Computed values

Task: estimate the DFT-PBEsol result for ordered KCd0.5Zn0.5F3 in Fm-3m, no. 225.
Answer: ρ_calc 4.114 g/cm3, average nearest-neighbor distance ⟨d_NN⟩ 2.227 angstrom, cell length a 8.422 angstrom and ⟨d_NN⟩ (K site, 12-fold coordination) 2.979 angstrom

Task: estimate the r²SCAN+rVV10 with HSE06 band edges result for Sb(Te) in monoclinic As2Te3 (site multiplicity 4, Wyckoff letter i, coordinates 0.28, 0, 0.34) (remark: further charges may be stable).
Answer: transition level (1+/1−) above E_v 0.05 eV and transition level (1+/1−) below E_c 0.71 eV